Calculated properties

Calculations on CaDyAlO4 (I4mm, tetragonal) with DFT (r2SCAN) yield a cell volume V of 155.8 Å³, a number of formula units Z of 2 and a volume per atom of 11.13 Å³.
With DFT (PBE), we obtain for 2H-copper gallium oxide a unit cell volume (8 atoms) of 91.47 Å³.